PbBr2 (P63mc), sheet, 2 layers by DFT-LDA → cleavage energy 0.1 J/m²